Simulation summary

At the r²SCAN level, the 99Ru Mössbauer spectrum of AlRuMo<sub>2</sub> [Immm] shows an isomer shift (IS) at the Ru site relative to Ru metal of -0.24 mm/s, a Ru quadrupole coupling constant of -0.51 mm/s, an EFG tensor eigenvalue V<sub>zz</sub> for Ru of -6.62 ×10²¹ V/m² and an EFG asymmetry (Ru) of 0.77.
At the r²SCAN level, the 99Ru Mössbauer spectrum of SnRuZrMg [F-43m] shows an isomer shift (IS) at the Ru site relative to Ru metal of -0.41 mm/s and a Ru quadrupole coupling constant of 0.00 mm/s.
According to r2SCAN+rVV10, the 99Ru Mössbauer spectrum of C<sub>25</sub>H<sub>32</sub>F<sub>6</sub>NO<sub>2</sub>PRu [P1] has an isomer shift (IS) at the Ru site relative to Ru metal of -0.61 mm/s, a Ru quadrupole coupling constant of 0.45 mm/s, an EFG tensor eigenvalue V<sub>zz</sub> for Ru of 5.77 ×10²¹ V/m² and an EFG asymmetry (Ru) of 0.55.
According to r²SCAN, the 99Ru Mössbauer spectrum of RuCoScP<sub>2</sub> [I-4m2] has an isomer shift (IS) at the Ru site relative to Ru metal of -0.32 mm/s, a Ru quadrupole coupling constant of 0.01 mm/s, an EFG tensor eigenvalue V<sub>zz</sub> for Ru of 0.129 ×10²¹ V/m² and an EFG asymmetry (Ru) of 0.00.
According to r²SCAN, the 99Ru Mössbauer spectrum of Al<sub>3</sub>RuY [Pm-3m] has an isomer shift (IS) at the Ru site relative to Ru metal of -0.27 mm/s, a Ru quadrupole coupling constant of 0.21 mm/s, an EFG tensor eigenvalue V<sub>zz</sub> for Ru of 2.66 ×10²¹ V/m² and an EFG asymmetry (Ru) of 0.00.
According to r²SCAN, the 99Ru Mössbauer spectrum of ZrRuRhIn [F-43m] has an isomer shift (IS) at the Ru site relative to Ru metal of -0.53 mm/s and a Ru quadrupole coupling constant of 0.00 mm/s.
At the r²SCAN level, the 99Ru Mössbauer spectrum of Ru<sub>2</sub>MgSi<sub>2</sub> [P4/mbm] shows an isomer shift (IS) at the Ru site relative to Ru metal of -0.41 mm/s, a Ru quadrupole coupling constant of -0.40 mm/s, an EFG tensor eigenvalue V<sub>zz</sub> for Ru of -5.20 ×10²¹ V/m² and an EFG asymmetry (Ru) of 0.52.
At the r²SCAN level, the 99Ru Mössbauer spectrum of Al<sub>3</sub>RuCa<sub>2</sub> [P6<sub>3</sub>/mmc] shows an isomer shift (IS) at the Ru site relative to Ru metal of -0.26 mm/s, a Ru quadrupole coupling constant of -0.41 mm/s, an EFG tensor eigenvalue V<sub>zz</sub> for Ru of -5.26 ×10²¹ V/m² and an EFG asymmetry (Ru) of 0.00.
At the r²SCAN level, the 99Ru Mössbauer spectrum of RuY<sub>3</sub>Ca [C2/m] shows an isomer shift (IS) at the Ru site relative to Ru metal of 0.22 mm/s, a Ru quadrupole coupling constant of 0.49 mm/s, an EFG tensor eigenvalue V<sub>zz</sub> for Ru of 6.28 ×10²¹ V/m² and an EFG asymmetry (Ru) of 0.86.
According to r²SCAN, the 99Ru Mössbauer spectrum of Ru<sub>3</sub>Sc<sub>3</sub>GeSi<sub>2</sub> [P-62m] has an isomer shift (IS) at the Ru site relative to Ru metal of -0.34 mm/s, a Ru quadrupole coupling constant of 0.72 mm/s, an EFG tensor eigenvalue V<sub>zz</sub> for Ru of 9.34 ×10²¹ V/m² and an EFG asymmetry (Ru) of 0.43.
At the r²SCAN level, the 99Ru Mössbauer spectrum of Er2RuIn [P4/mmm] shows an isomer shift (IS) at the Ru site relative to Ru metal of -0.12 mm/s, a Ru quadrupole coupling constant of 0.42 mm/s, an EFG tensor eigenvalue V<sub>zz</sub> for Ru of 5.47 ×10²¹ V/m² and an EFG asymmetry (Ru) of 0.00.
At the r²SCAN level, the 99Ru Mössbauer spectrum of IrRuFe<sub>14</sub> [Cmmm] shows an isomer shift (IS) at the Ru site relative to Ru metal of -0.09 mm/s, a Ru quadrupole coupling constant of 0.27 mm/s, an EFG tensor eigenvalue V<sub>zz</sub> for Ru of 3.43 ×10²¹ V/m² and an EFG asymmetry (Ru) of 0.26.